Formula; Symmetry; Method; Remark; Total spin moment per formula unit [μB]
MoFe3Au3ZnSn; P4mm; r2SCAN meta-GGA; the magnetic order is undecided; 8.21
Hf2FeN; P63/mmc; HSE06 hybrid DFT; another spin order may be lower; 1.47